Computed values

Compound	Space group	System	Functional	Remark	Defect formation energy with EF halfway between the VBM and CBM [eV]
BeS	R3m, rhombohedral	Be monovacancy, Wyckoff 3a (0, 0, 0.68), at the chemical potential limit that most favors the defect	r2SCAN with HSE06 band edges	further charges may be stable	1.34
MgMoTeO6	P21212	Tm on Te's site, in the growth that favours it most	r2SCAN+rVV10 with HSE06 band edges	-	2.14